Crystal & Symmetry & Theory & Result \\
\hline
La2NiCuC & P4/mmm & r2SCAN & colour CIELAB (L*) 79; colour CIELAB (a*) -9; colour CIELAB (b*) 9; colour CIELAB (C*) 13 \\
tetragonal RbKS & P4_2/mmc & evGW0@PBEsol & theoretical band gap 3.8 eV \\
Ca2HfNbSb4 & P2/m & MACE-MPA-0 (machine-learned potential) & lowest optical phonon at the zone centre (negative if imaginary) 23.03 cm⁻¹ \\
tin diselenide (0001)/magnesium bromide (0001) heterojunction & - & r2SCAN+rVV10 with HSE06 band edges & valence offset (film less substrate) 1.51 eV; conduction offset (film less substrate) -2.68 eV \\